First-principles data

Crystal  Symmetry  Case  Theory  Remark  Result
rocksalt barium telluride  Fm3̄m, #225  -  HSE06  -  largest eigenvalue of the κ_l tensor at 300 K (HSE06 + BTE) 7.39 W/mK
Cr5(PO4)4  P-1  temperature: 300  HSE06  without scattering by spins  largest eigenvalue of the κ_l tensor at 300 K (HSE06 + BTE) 4.71 W/mK; isotropic average of κ_l at 300 K in the absence of isotopic disorder (HSE06 Boltzmann transport calculation) 4.10 W/mK; a-axis lattice thermal conductivity at 300 K (BTE, HSE06) 4.17 W/mK; HSE06-BTE κ_l ∥ b at 300 K 4.29 W/mK; κ_L,c (300 K, BTE, HSE06) 3.52 W/mK
PbSb2O6-type CaSb2O6  P-31m  temperature: 300  HSE06  -  largest eigenvalue of the κ_l tensor at 300 K (HSE06 + BTE) 16.89 W/mK; isotropic average of κ_l at 300 K in the absence of isotopic disorder (HSE06 Boltzmann transport calculation) 13.26 W/mK; fraction of the scattering of heat-carrying phonons arising from four-phonon (4ph) processes in an HSE06 Boltzmann transport calculation at 300 K 4.9 %; thermal-conductivity-weighted median phonon mean free path at 300 K from HSE06 BTE calculations 45.4 nm; a-axis lattice thermal conductivity at 300 K (BTE, HSE06) 16.89 W/mK; HSE06-BTE κ_l ∥ b at 300 K 16.89 W/mK
Al₂MgGeN₄  I4̄2m, #121  temperature: 300  HSE06  -  largest eigenvalue of the κ_l tensor at 300 K (HSE06 + BTE) 94.14 W/mK; isotropic average of κ_l at 300 K in the absence of isotopic disorder (HSE06 Boltzmann transport calculation) 105.07 W/mK; fraction of the scattering of heat-carrying phonons arising from four-phonon (4ph) processes in an HSE06 Boltzmann transport calculation at 300 K 1.4 %; thermal-conductivity-weighted median phonon mean free path at 300 K from HSE06 BTE calculations 190.5 nm; a-axis lattice thermal conductivity at 300 K (BTE, HSE06) 94.14 W/mK; HSE06-BTE κ_l ∥ b at 300 K 94.14 W/mK
FeSi-type RuSi  P213  temperature: 300  HSE06  -  largest eigenvalue of the κ_l tensor at 300 K (HSE06 + BTE) 19.62 W/mK; isotropic average of κ_l at 300 K in the absence of isotopic disorder (HSE06 Boltzmann transport calculation) 20.70 W/mK; fraction of the scattering of heat-carrying phonons arising from four-phonon (4ph) processes in an HSE06 Boltzmann transport calculation at 300 K 2.5 %; thermal-conductivity-weighted median phonon mean free path at 300 K from HSE06 BTE calculations 73.1 nm; a-axis lattice thermal conductivity at 300 K (BTE, HSE06) 19.62 W/mK; HSE06-BTE κ_l ∥ b at 300 K 19.62 W/mK
Zn2BeO3  Imm2  -  HSE06  -  largest eigenvalue of the κ_l tensor at 300 K (HSE06 + BTE) 23.38 W/mK
HfPrF₇  P2₁, #4  -  HSE06  -  largest eigenvalue of the κ_l tensor at 300 K (HSE06 + BTE) 1.38 W/mK
Al₃CuSiAs₄Te  P1, #1  temperature: 300  HSE06  -  largest eigenvalue of the κ_l tensor at 300 K (HSE06 + BTE) 15.11 W/mK; isotropic average of κ_l at 300 K in the absence of isotopic disorder (HSE06 Boltzmann transport calculation) 14.78 W/mK; fraction of the scattering of heat-carrying phonons arising from four-phonon (4ph) processes in an HSE06 Boltzmann transport calculation at 300 K 8.4 %; thermal-conductivity-weighted median phonon mean free path at 300 K from HSE06 BTE calculations 317.2 nm; a-axis lattice thermal conductivity at 300 K (BTE, HSE06) 14.63 W/mK; HSE06-BTE κ_l ∥ b at 300 K 14.54 W/mK